crystal; symmetry; functional; result
Ta2Bi2O; P4/nmm; r2SCAN+rVV10; cell volume V (10 atoms) 206.9 Å³
Si3GeN4O2; P1, #1; PBE; "cell volume V 127.2 Å³; number of formula units Z 1"